Computed values

Cs2TlAsBr6 (Fm-3m) by r2SCAN+rVV10 shifted to the HSE06 gap → zero-frequency electronic refractive index 2.45, electronic part of the relative permittivity (εel) 6.02, n at 589 nm 2.90, energy at which direct absorption first reaches 1 per micrometre 1.31 eV, calculated absorption threshold measured from the band-gap energy 0.03 eV, energy at which direct absorption first reaches 10 per micrometre 2.15 eV
CsTlV2O6 (C2/c) by r2SCAN shifted to the HSE06 gap → zero-frequency electronic refractive index 1.95, electronic part of the relative permittivity (εel) 3.82, n at 589 nm 2.02, birefringence in the long-wavelength limit 0.152, birefringence at 589 nm 0.166, Abbe coefficient 21
hexagonal K3O7Si2Y (P63/mmc) by r2SCAN shifted to the HSE06 gap → zero-frequency electronic refractive index 1.60, electronic part of the relative permittivity (εel) 2.56, n at 589 nm 1.62, birefringence in the long-wavelength limit 0.004, birefringence at 589 nm 0.005, Abbe coefficient 61
triclinic C11H18Cl3N2NbO2 (P-1) by r2SCAN+rVV10 shifted to the HSE06 gap → zero-frequency electronic refractive index 1.82, electronic part of the relative permittivity (εel) 3.30, n at 589 nm 1.89, birefringence in the long-wavelength limit 0.344, birefringence at 589 nm 0.437, energy at which direct absorption first reaches 1 per micrometre 3.65 eV
trigonal Cl8CrCsGe2 (P-3) by r2SCAN+U+rVV10 shifted to the HSE06 gap → zero-frequency electronic refractive index 1.97, electronic part of the relative permittivity (εel) 3.87, n at 589 nm 2.04, birefringence in the long-wavelength limit 0.046, birefringence at 589 nm 0.066, Abbe coefficient 19
orthorhombic O9P2V2Zn (Pnma) by r2SCAN+U shifted to the HSE06 gap → zero-frequency electronic refractive index 1.85, electronic part of the relative permittivity (εel) 3.43, n at 589 nm 1.92, birefringence in the long-wavelength limit 0.092, birefringence at 589 nm 0.131, energy at which direct absorption first reaches 1 per micrometre 2.66 eV
rhombohedral AsBr4P3Sr8 (R-3m) by r2SCAN+rVV10 shifted to the HSE06 gap → zero-frequency electronic refractive index 2.27, electronic part of the relative permittivity (εel) 5.16, n at 589 nm 2.56, birefringence in the long-wavelength limit 0.020, birefringence at 589 nm 0.118, energy at which direct absorption first reaches 1 per micrometre 2.30 eV
monoclinic AgAlF6K (C2) by r2SCAN shifted to the HSE06 gap → zero-frequency electronic refractive index 1.47, electronic part of the relative permittivity (εel) 2.17, n at 589 nm 1.51, birefringence in the long-wavelength limit 0.173, birefringence at 589 nm 0.216, energy at which direct absorption first reaches 1 per micrometre 2.66 eV
tetragonal FNU (P4/nmm) by r2SCAN shifted to the HSE06 gap → zero-frequency electronic refractive index 2.48, electronic part of the relative permittivity (εel) 6.16, n at 589 nm 2.91, birefringence in the long-wavelength limit 0.136, birefringence at 589 nm 0.321, energy at which direct absorption first reaches 1 per micrometre 2.44 eV
monoclinic AlAmO5Ra2 (P21) by r2SCAN shifted to the HSE06 gap → zero-frequency electronic refractive index 2.03, electronic part of the relative permittivity (εel) 4.14, n at 589 nm 2.26, birefringence in the long-wavelength limit 0.232, birefringence at 589 nm 0.492, energy at which direct absorption first reaches 1 per micrometre 2.60 eV
monoclinic ClMgS2Sb (C2/m) by r2SCAN+rVV10 shifted to the HSE06 gap → zero-frequency electronic refractive index 2.55, electronic part of the relative permittivity (εel) 6.51, n at 589 nm 2.74, birefringence in the long-wavelength limit 0.341, birefringence at 589 nm 0.458, Abbe coefficient 10
tetragonal AgPuTe2 (P-421m) by r2SCAN+rVV10 shifted to the HSE06 gap → zero-frequency electronic refractive index 3.10, electronic part of the relative permittivity (εel) 9.63, n at 589 nm 3.16, birefringence in the long-wavelength limit 0.047, birefringence at 589 nm 0.419, energy at which direct absorption first reaches 1 per micrometre 1.50 eV